AsTeO5 [C2/c, monoclinic] by DFT-r2SCAN → occupation n_5p per Te atom 1.4, barycentre of the filled part of the Te 5p band referenced to the Fermi energy -7.58 eV, occupation n_2p per O atom 4.8, barycentre of the filled part of the O 2p band referenced to the Fermi energy -4.36 eV
Zn2Ga6Sn [P4/mmm, tetragonal] by DFT-r2SCAN → occupation n_3d per Zn atom 9.9, barycentre of the filled part of the Zn 3d band referenced to the Fermi energy -7.79 eV, occupation n_4s per Ga atom 1.2, barycentre of the filled part of the Ga 4s band referenced to the Fermi energy -5.49 eV, occupation n_4p per Ga atom 2.0, barycentre of the filled part of the Ga 4p band referenced to the Fermi energy -4.33 eV
Ba5Gd8Co4O21 [I4/m, tetragonal] by r²SCAN+U → occupation n_5p per Ba atom 5.9, Ba 5p-band center vs. VBM (occupied states) -11.63 eV, occupation n_5d per Gd atom 1.3, Gd 5d-band center vs. VBM (occupied states) -3.07 eV, occupation n_4f per Gd atom 7.1, Gd 4f-band center vs. VBM (occupied states) -2.84 eV
Y8GeSi3Te4 [R-3m, rhombohedral] by r²SCAN+rVV10 → occupation n_4d per Y atom 2.0, barycentre of the filled part of the Y 4d band referenced to the Fermi energy -2.34 eV, occupation n_4s per Ge atom 1.4, barycentre of the filled part of the Ge 4s band referenced to the Fermi energy -7.79 eV, occupation n_4p per Ge atom 3.3, barycentre of the filled part of the Ge 4p band referenced to the Fermi energy -1.28 eV
ZnGe2F6 [C2/c, monoclinic] by r²SCAN+rVV10 → occupation n_2p per F atom 5.6, F 2p-band center vs. VBM (occupied states) -4.01 eV
Mg2Pd3Sn3 [P63/mcm, hexagonal] by DFT-r2SCAN → occupation n_4d per Pd atom 9.4, barycentre of the filled part of the Pd 4d band referenced to the Fermi energy -3.66 eV, occupation n_5s per Sn atom 1.6, barycentre of the filled part of the Sn 5s band referenced to the Fermi energy -7.35 eV, occupation n_5p per Sn atom 2.8, barycentre of the filled part of the Sn 5p band referenced to the Fermi energy -3.32 eV
SrNi3 [R-3m] by DFT-r2SCAN → occupation n_3d per Ni atom 8.9, barycentre of the filled part of the Ni 3d band referenced to the Fermi energy -1.72 eV
C11H12Cl4CuN2 [C2/c] by r²SCAN+rVV10 → occupation n_2p per N atom 2.6, N 2p-band center vs. VBM (occupied states) -6.45 eV, occupation n_1s per H atom 0.6, H 1s-band center vs. VBM (occupied states) -6.26 eV, occupation n_3d per Cu atom 9.3, Cu 3d-band center vs. VBM (occupied states) -1.79 eV
PdV4S8 [P63/mmc] by DFT-r2SCAN → occupation n_4d per Pd atom 8.8, barycentre of the filled part of the Pd 4d band referenced to the Fermi energy -3.52 eV, occupation n_3d per V atom 3.9, barycentre of the filled part of the V 3d band referenced to the Fermi energy -2.48 eV, occupation n_3p per S atom 4.4, barycentre of the filled part of the S 3p band referenced to the Fermi energy -3.87 eV
NbCoGa5 [P4/mmm, tetragonal] by DFT-r2SCAN → occupation n_4p per Ga atom 2.1, barycentre of the filled part of the Ga 4p band referenced to the Fermi energy -4.63 eV
Ti4GaC2Sb [P-6m2] by DFT-r2SCAN → occupation n_3d per Ti atom 2.8, barycentre of the filled part of the Ti 3d band referenced to the Fermi energy -2.54 eV, occupation n_4s per Ga atom 1.3, barycentre of the filled part of the Ga 4s band referenced to the Fermi energy -5.87 eV, occupation n_4p per Ga atom 2.3, barycentre of the filled part of the Ga 4p band referenced to the Fermi energy -2.39 eV
CaMnN3 [Cmcm, orthorhombic] by DFT-r2SCAN → occupation n_3d per Mn atom 5.4, barycentre of the filled part of the Mn 3d band referenced to the Fermi energy -3.15 eV, occupation n_2p per N atom 3.8, barycentre of the filled part of the N 2p band referenced to the Fermi energy -5.40 eV
C23H16O [P-1, triclinic] by r²SCAN+rVV10 → occupation n_2p per C atom 2.8, C 2p-band center vs. VBM (occupied states) -4.77 eV, occupation n_1s per H atom 0.7, H 1s-band center vs. VBM (occupied states) -5.81 eV, occupation n_2p per O atom 4.6, O 2p-band center vs. VBM (occupied states) -3.68 eV
Rb3Ge2Br7 [P21/c, monoclinic] by r²SCAN+rVV10 → occupation n_4p per Rb atom 6.0, Rb 4p-band center vs. VBM (occupied states) -9.87 eV, occupation n_4s per Ge atom 1.9, Ge 4s-band center vs. VBM (occupied states) -6.02 eV, occupation n_4p per Ge atom 1.7, occupation n_4p per Br atom 5.5
ScZr4N [C2/c, monoclinic] by DFT-r2SCAN → occupation n_3d per Sc atom 1.7, barycentre of the filled part of the Sc 3d band referenced to the Fermi energy -0.89 eV, occupation n_4d per Zr atom 2.9, barycentre of the filled part of the Zr 4d band referenced to the Fermi energy -1.47 eV, occupation n_2p per N atom 4.1, barycentre of the filled part of the N 2p band referenced to the Fermi energy -4.75 eV
K3La2YO6 [C2/m, monoclinic] by DFT-r2SCAN → occupation n_4d per Y atom 1.2, Y 4d-band center vs. VBM (occupied states) -1.40 eV, occupation n_2p per O atom 5.0, O 2p-band center vs. VBM (occupied states) -0.97 eV